Cs2NaSmF6 [Fm-3m] was studied in DFT-r2SCAN, where its mean atomic volume equals 19.0 A^3/atom.